Te₀.₇₃Ge₀.₁₄Se₀.₁₃ glass by r2SCAN+rVV10 (remark: a learned potential made the glass) -> dens. 5.40 g/cm³
Hf₀.₆₃Al₀.₃₇Ox glass by r2SCAN+rVV10 (remark: a learned potential made the glass) -> mass density ρm 7.641 g/cm³, Young's modulus E 154.238 GPa, average cation coordination 5.693, average bond length d_avg 2.018 angstrom, ΔEf -3.556 eV atom⁻¹
post-aragonite SrCO₃ by DFT (r2SCAN) -> mass per unit volume 4.22 g/cm³, E_hull (compound itself excluded from the hull) 91 meV/atom, crystal binding energy relative to isolated atoms 5.96 eV atom⁻¹; vs expt.: SrCO3 (strontianite, Pnma): density 3.7 g/cm³ (298 K)
Te₀.₄₆Se₀.₃₁In₀.₁₈Sb₀.₀₅ glass by r2SCAN+rVV10 (remark: a learned potential made the glass) -> mass density ρm 5.646 g/cm³, Young's modulus E 25.458 GPa, mean coordination number ⟨r⟩ 3.018, average bond length d_avg 2.767 angstrom, ΔEf -0.201 eV atom⁻¹
HfV2Co in Cm by DFT (r2SCAN) -> mass per unit volume 9.71 g/cm³, E_hull (compound itself excluded from the hull) 137 meV/atom, crystal binding energy relative to isolated atoms 5.18 eV atom⁻¹, electronic density of states at the Fermi level N(EF) 0.94 per eV per atom
SnZrGeOx glass (Sn:Zr:Ge = 80:14:6) by r2SCAN+rVV10 (remark: a learned potential made the glass) -> dens. 6.32 g/cm³
Mg₂CdS₃ in No. 36 by DFT (r2SCAN) -> mass per unit volume 3.04 g/cm³, E_hull (compound itself excluded from the hull) 13 meV/atom, crystal binding energy relative to isolated atoms 3.59 eV atom⁻¹
Bi₂CrSbS₆ in No. 11 by r2SCAN+rVV10 -> mass per unit volume 5.57 g/cm³, E_hull (compound itself excluded from the hull) 33 meV/atom, crystal binding energy relative to isolated atoms 3.56 eV atom⁻¹
Nb₃Ni in No. 223 by DFT (r2SCAN) -> mass per unit volume 8.60 g/cm³, E_hull (compound itself excluded from the hull) 59 meV/atom, crystal binding energy relative to isolated atoms 6.05 eV atom⁻¹, electronic density of states at the Fermi level N(EF) 0.95 per eV per atom
SrCaEr6Ir14Si14 in P4mm by DFT (r2SCAN) -> mass per unit volume 11.39 g/cm³, electronic density of states at the Fermi level N(EF) 0.332 per eV per atom
Ta₀.₆₄Ge₀.₃₆Ox glass by r2SCAN+rVV10 (remark: a learned potential made the glass) -> mass density ρm 6.280 g/cm³, Young's modulus E 80.990 GPa, average cation coordination 5.120, average bond length d_avg 1.893 angstrom, ΔEf -2.597 eV atom⁻¹
NiV11O18 in P1 by DFT (r2SCAN) -> mass per unit volume 5.06 g/cm³, E_hull (compound itself excluded from the hull) 24 meV/atom, crystal binding energy relative to isolated atoms 6.13 eV atom⁻¹, electronic density of states at the Fermi level N(EF) 0.31 per eV per atom
LaNi5H7 in P63mc by DFT (r2SCAN) -> mass per unit volume 6.88 g/cm³
ScHfOsAl in No. 216 by DFT (r2SCAN) -> mass per unit volume 10.35 g/cm³, E_hull (compound itself excluded from the hull) 98 meV/atom, crystal binding energy relative to isolated atoms 6.05 eV atom⁻¹, electronic density of states at the Fermi level N(EF) 0.10 per eV per atom
Ti₄Ta₄C₇ in No. 160, no spin by DFT (r2SCAN) -> mass per unit volume 9.82 g/cm³, crystal binding energy relative to isolated atoms 7.80 eV atom⁻¹, electronic density of states at the Fermi level N(EF) 0.259 per eV per atom
BaLaFeTaO₆ in No. 82 by DFT (r2SCAN) -> mass per unit volume 7.655 g/cm³, avg. NN distance rNN 2.129 angstrom, a-axis lattice constant 5.655 angstrom, c lattice constant 8.262 angstrom, mean distance between the tantalum site and the 6 closest atoms 1.996 angstrom
silicon magnesium scandium oxynitride glass (Si₀.₆₄Mg₀.₂₆Sc₀.₁O₁.₃₅₈N₀.₂₂₁) by a learned potential -> ρ_mass 2.679 g/cm³, number density of atoms 77.613 atoms/nm³, mean coordination of the cations 4.345
Ti₂VGa in No. 225 by DFT (r2SCAN) -> mass per unit volume 5.76 g/cm³, E_hull (compound itself excluded from the hull) 61 meV/atom, crystal binding energy relative to isolated atoms 4.51 eV atom⁻¹, electronic density of states at the Fermi level N(EF) 0.60 per eV per atom
Li2ZnSiSe4 in I-42m by r2SCAN+rVV10 -> mass per unit volume 3.98 g/cm³, E_hull (compound itself excluded from the hull) 23 meV/atom, crystal binding energy relative to isolated atoms 3.52 eV atom⁻¹
Ba2PtAg3Sn4 in P-4m2 by DFT (r2SCAN) -> mass per unit volume 8.02 g/cm³
ScTaO3S in P-1 by r2SCAN+rVV10 -> mass per unit volume 6.09 g/cm³, crystal binding energy relative to isolated atoms 6.98 eV atom⁻¹
Pd₆AuIn₂ in No. 12 by DFT (r2SCAN) (remark: elastically unstable) -> mass per unit volume 12.1 g/cm³
CuMgZn2S4 in I-42m by DFT (r2SCAN) -> mass per unit volume 3.63 g/cm³
Se in No. 63 by HSE06+D3 -> mass per unit volume 4.218 g/cm³, avg. NN distance rNN 2.147 angstrom, a-axis lattice constant 10.21 angstrom, unit-cell edge length b 5.828 angstrom, c lattice constant 4.178 angstrom, first-shell ⟨d⟩ at the Se site 2.147 angstrom; vs expt.: Se (phase not stated): density 4.81 g/cm³ (printed as specific gravity)